Computed values

compound  symmetry  system  functional  remark  result
InLaRu  C2/m  -  r2SCAN meta-GGA  -  volume 23.9 A^3/atom
AuAl  Pnma  (100) surface, 9.3 Å film  GGA-PBEsol  doubtful  N(E) within ~0.2 eV of E_F 0.443 states/eV per atom